MoFe$_{3}$O$_{6}$ in #2
functional: r2SCAN+U, by a search for non-collinear orders
net magnetisation with non-collinear spins allowed: 0.00 μB per formula unit